First-principles data

When RuNiYB2 [I-4m2] is calculated with r2SCAN, the yttrium 4d density of states at the Fermi energy per eV per yttrium atom is 0.47, the nickel 3d density of states at the Fermi energy per eV per nickel atom is 0.15, the ruthenium 4d density of states at the Fermi energy per eV per ruthenium atom is 0.41 and the boron 2p density of states at the Fermi energy per eV per boron atom is 0.17.
When PdSc2 [Pnma] is calculated with r2SCAN, the ΔH_f is -0.6 eV atom⁻¹.
We ran r2SCAN on beta-gallium oxide hydroxide and found that its net magnetization is 0.0 μB per atom.
When YCuSn2 [P4/nmm] is calculated with r2SCAN, the dip position in the reflection spectrum is 520 nm and the dip reflectance is 42 %.
We ran r²SCAN+rVV10 on C18H22CoN4O16 [P-1] and found that its calculated smallest direct gap is 0.57 eV.
When AlNiY [P-62m] is calculated with rVV10, the ΔH_f is -0.6 eV atom⁻¹.
We ran r²SCAN+rVV10 on O2Zn2F6 [P2/c] and found that its zinc 3d density of states at the Fermi energy per eV per zinc atom is 0.19, its oxygen 2p density of states at the Fermi energy per eV per oxygen atom is 0.018 and its fluorine 2p density of states at the Fermi energy per eV per fluorine atom is 0.15.
We ran r2SCAN on Ga3ZnCa4 [Pmm2] and found that its ΔH_f is -0.5 eV atom⁻¹.
We ran HSE06 on BeZn2Te3 [P31] and found that its calculated electronic band gap is 2.8 eV.
We ran r²SCAN with HSE06 band edges on the nitrogen vacancy (V_N) in GaLa2N3 [C2/c] (crystallographic site 4e, x/a = 0, y/b = 0.6, z/c = 0.25) (remark: further charges may be stable) and found that its ε(3+/+) − E_v is 0.89 eV, its E_c − ε(3+/+) is 1.74 eV, its ε(+/0) − E_v is 2.29 eV and its E_c − ε(+/0) is 0.33 eV.
We ran PBEsol on Cu3YP2 [P-3m1] and found that its a-axis lattice constant is 3.928 angstrom and its c lattice constant is 6.482 angstrom.
When SnMn2SiO6 [Pnma] is calculated with r²SCAN+U+rVV10, the calculated smallest direct gap is 1.72 eV.
When Sn4Cu2In [R-3m] ((11-20) biaxial strain, ε = -2%) is calculated with PBEsol (remark: without LO-TO splitting), the highest Γ-point phonon frequency is 169 cm⁻¹.
When Zr vacancy in Pb2ZrTiO6 [R3m] is calculated with r²SCAN with HSE06 band edges, the number of unpaired spins in charge state +2 is 0.00, the number of unpaired spins in charge state +1 is 1, the number of unpaired spins in charge state 0 is 2 and the number of unpaired spins in charge state -4 is 0.00.
When Na5Eu4Si4O16F [I-4] is calculated with r2SCAN, the bulk modulus B_0 is 104 GPa.
We ran r2SCAN on ZnAgMg2Ba [I4mm] and found that its absorption cross section per unit volume of a small sphere in water from 400 to 700 nm is 26 μm²/μm³ and its absorption cross section per unit volume of a small sphere in water from 700 to 1350 nm is 4.1 μm²/μm³.
We ran r²SCAN+rVV10 on ScZnRbTe3 [Cmcm] and found that its net magnetization is 0.0 μB per atom.
When IrAlO3 [Pc] is calculated with r2SCAN (remark: the magnetic order is undecided), the net magnetization is 0.0 μB per atom.
When bismuth-site zirconium (Zr_Bi) in BiAgF4 [P4/mmm] (at the defect's most favorable μ limit) is calculated with r²SCAN with HSE06 band edges (remark: further charges may be stable), the defect formation energy ΔH_D,q (q = 0, E_F = E_V) is 3.14 eV.
When P6/mmm YSi2(10-10) on P63/mmc TaS2(0001) is calculated with r²SCAN+rVV10, the separation work is 0.778 J/m2, the minimum distance across the interface d_min is 2.30 angstrom and the work function difference (YSi2 minus TaS2) is -1.56 eV.
We ran r²SCAN with spin–orbit coupling on V3Tl2KF12 [R-3m] and found that its orbital moment per V atom (M ∥ c) is -0.045 Bohr magnetons and its m_orb(V) for M ∥ a is -0.029 Bohr magnetons.
We ran r2SCAN on Be2NaRb7O6 [P-1] and found that its energy above the convex hull is 4 meV atom⁻¹, its atomization energy per atom is 3.60 eV atom⁻¹ and its ρ_calc is 3.98 g cm⁻³.
We ran r²SCAN+rVV10 on C30H26N12S2 [P-1] and found that its energy above the convex hull is 260 meV atom⁻¹, its atomization energy per atom is 5.02 eV atom⁻¹ and its ρ_calc is 1.46 g cm⁻³.
We ran r²SCAN+rVV10 on CsBiSnSe4 [P21/m] and found that its ΔH_f is -0.7 eV atom⁻¹.